Calculated properties

Within r2SCAN, GaO3Rb3 [C2/m] is found to have a cell volume of 560.0 Å³ and a number of formula units Z of 4.
Nb2PtPd [P4/mmm] was studied in PBEsol, where its volume of the conventional unit cell (Z = 1) equals 63.16 Å³.
Within PBEsol+D3(BJ), Br6CsI3Rb2 [C2/m] is found to have a conventional cell volume of 812.4 Å³ and a number of formula units Z of 2.
Within PBE, CuGaMnPt [F-43m] is found to have a cell volume V of 227.5 Å³, a number of atoms in the cell of 16 and a volume per atom of 14.22 Å³.
Within r2SCAN, Zn2GeO4 [I-42d] is found to have a unit cell volume of 338.9 Å³ and a number of atoms in the cell of 28.
Within PBEsol, monoclinic indium germanate is found to have a unit cell volume of 286.5 Å³ and a number of atoms in the cell of 22.
Within r2SCAN, C14 Os2Y is found to have a unit-cell volume of 214.4 Å³, a number of formula units Z of 4 and a volume per atom of 17.87 Å³.
CaO6Sn2Zn [R3] was studied in PBE, where its cell volume V (hexagonal axes) equals 387.9 Å³, its number of atoms in the cell equals 30 and its volume per atom equals 12.93 Å³.
Li2TlAsO4 [I-42m] was studied in r2SCAN, where its unit cell volume equals 213.3 Å³, its number of formula units Z equals 2 and its volume per atom equals 13.33 Å³.
Ca2CrAsO6 [P21/m] was studied in r2SCAN+U, where its unit cell volume equals 211.8 Å³ and its number of formula units Z equals 2.
Within PBEsol, CuPt4 [I4/m] is found to have a volume of the conventional unit cell of 143.8 Å³, a number of atoms in the cell of 10 and a volume per atom of 14.38 Å³.
Within MACE-MPA-0 (machine-learned potential), Cl2F4K2W [P4/mmm] is found to have a unit cell volume of 195.8 Å³ and a number of atoms in the cell of 9.
Within r2SCAN, CuIr3Sn4 [I-42m] is found to have a cell volume V (16 atoms) of 407.4 Å³.
Within PBEsol, HfZr2NbO8 [Pmm2] is found to have a unit cell volume of 129.8 Å³ and a number of atoms in the cell of 12.
Cr2HfN6Ta3 [Pmm2] was studied in PBE, where its unit cell volume (12 atoms) equals 125.6 Å³.
Within r2SCAN+D3, Mg(OH)2 [P41212] is found to have a unit-cell volume (Z = 4) of 145.8 Å³.
Within PBEsol, ordered PtSn0.5Si0.5 [Pmc2_1] is found to have a unit cell volume of 139.1 Å³ and a number of atoms in the cell of 8.
AuKNa2O2 [Ibam] was studied in r2SCAN, where its cell volume V equals 393.8 Å³ and its number of atoms in the cell equals 24.
GaSrY [I4/mmm] was studied in r2SCAN, where its unit cell volume equals 386.5 Å³ and its number of atoms in the cell equals 12.
Ac2O2Se [P-3m1] was studied in r2SCAN, where its unit cell volume (5 atoms) equals 115.8 Å³.
BiO10Sb3Si2 [P1] was studied in PBEsol, where its unit cell volume equals 217.3 Å³ and its number of formula units Z equals 1.
Within rev-vdW-DF2, ordered Cd0.5Zn0.5S0.5Se0.5 [P-6m2] is found to have a unit cell volume of 211.6 Å³ and a number of atoms in the cell of 8.
rocksalt lead selenide was studied in PBE, where its conventional cell volume (8 atoms) equals 240.5 Å³.
ordered Si0.5Sn0.5 [P3m1] was studied in CHGNet 0.3.0 (machine-learned potential), where its unit cell volume equals 221.8 Å³, its number of atoms in the cell equals 8 and its volume per atom equals 27.73 Å³.